First-principles data

When Ta4AuIn3 (space group P4/mmm) is calculated with DFT-PBEsol, the unit cell volume (Z = 1) is 147.5 Å³.
When cubic MgCu5 (space group F-43m, #216) is calculated with DFT-r2SCAN, the unit cell volume (Z = 4) is 312.0 Å³.